Computed values

DFT (PBEsol) gives the RuCo3 (11-20) surface (space group P-6m2) (3.8 Å thin film) an electronic density of states near the Fermi level (within about 0.2 eV) of 1.305 states/eV per atom, a spin polarisation in the vicinity of the Fermi level of -41.05 % and a maximum site-projected spin moment of 1.880 Bohr magnetons.
HSE06 hybrid DFT gives Sn2CSi5 (space group P-42m) an electronic density of states near the Fermi level (within about 0.2 eV) of 0.107 states/eV per atom, an isotropic shear modulus μ (Hill approximation) of 52.96 GPa, an E_VRH of 133.3 GPa, a stiffness matrix element C11 of 140.7 GPa, a stiffness matrix element C12 of 67.47 GPa and a stiffness matrix element C13 of 63.84 GPa.
DFT (PBEsol) predicts that Ru2Ir2Co (space group R3m) has an electronic density of states near the Fermi level (within about 0.2 eV) of 1.129 states/eV per atom, a spin polarisation in the vicinity of the Fermi level of -6.46 % and a maximum site-projected spin moment of 1.383 Bohr magnetons.
LDA+SOC gives Cr2SbTe6 (space group P-31m) (remark: not the ground state) an electronic density of states near the Fermi level (within about 0.2 eV) of 0.471 states/eV per atom, a maximum site-projected spin moment of 2.537 Bohr magnetons and a maximum absolute local orbital moment of 0.022 Bohr magnetons.
DFT (PBEsol) gives A15 V3Al (+0.75% [110] uniaxial strain) an electronic density of states near the Fermi level (within about 0.2 eV) of 1.602 states/eV per atom, a maximum site-projected spin moment of 0.000 Bohr magnetons, a strain energy per atom of -4.391 meV atom⁻¹ and a uniaxial stress σ (positive in tension) of -0.477 GPa.
LDA (VWN) predicts that CoRuAu2 (space group I-4m2) (in the RuRhAu2 lattice) has an electronic density of states near the Fermi level (within about 0.2 eV) of 1.122 states/eV per atom, an average vF of 2.460 10⁵ m/s, a spin polarisation in the vicinity of the Fermi level of -31.05 % and a maximum site-projected spin moment of 1.845 Bohr magnetons.
r2SCAN meta-GGA gives V3B4 (space group Immm) (at 6 GPa) an electronic density of states near the Fermi level (within about 0.2 eV) of 0.374 states/eV per atom.
DFT (PBEsol) gives NiCu (space group I4_1/amd) an electronic density of states near the Fermi level (within about 0.2 eV) of 1.431 states/eV per atom, an average vF of 1.651 10⁵ m/s, a ħω_p (directional average) of 3.901 eV, a basal-plane Drude plasma energy ħω_p of 4.079 eV, a ħω_p,c of 3.517 eV and an orientation-averaged ρλ product of 11.60 10⁻¹⁶ Ω m².
TASK predicts that rhombohedral perovskite LaCuO3 (+1% equibiaxial strain in (0001), other strain components zero) has an electronic density of states near the Fermi level (within about 0.2 eV) of 0.251 states/eV per atom.
HSE06 hybrid DFT predicts that Mo6IrCu (space group P4/mmm) has an electronic density of states near the Fermi level (within about 0.2 eV) of 0.625 states/eV per atom.
DFT (PBEsol) gives Ca2Ir2InSn3 (space group Cm) an electronic density of states near the Fermi level (within about 0.2 eV) of 0.402 states/eV per atom, an isotropic shear modulus μ (Hill approximation) of 41.86 GPa, an E_VRH of 108.0 GPa, a VRH Poisson's ratio of 0.290, a longitudinal wave velocity of the polycrystalline aggregate of 3.984 km/s and a polycrystalline transverse sound velocity of 2.167 km/s.
WC predicts that Mn2FePtCo2 (space group P4mm) has an electronic density of states near the Fermi level (within about 0.2 eV) of 0.887 states/eV per atom, a spin polarisation in the vicinity of the Fermi level of 10.44 % and a maximum site-projected spin moment of 3.207 Bohr magnetons.
LDA (VWN) gives elemental antimony (Sb) (space group Im-3m) (external pressure of 4 GPa) an electronic density of states near the Fermi level (within about 0.2 eV) of 0.599 states/eV per atom and an average vF of 14.58 10⁵ m/s.
r2SCAN+D3(BJ) gives Zr4Pd5In (space group P4/mmm) (-1% [110] uniaxial strain) an electronic density of states near the Fermi level (within about 0.2 eV) of 0.920 states/eV per atom.
optB86b-vdW gives LiScTaCoCu2Al3 (space group Pm) (+1.6% biaxial strain in the (001) plane) an electronic density of states near the Fermi level (within about 0.2 eV) of 0.730 states/eV per atom.
DFT-LDA gives AlPS2 (space group P2/c) an electronic density of states near the Fermi level (within about 0.2 eV) of 0.210 states/eV per atom.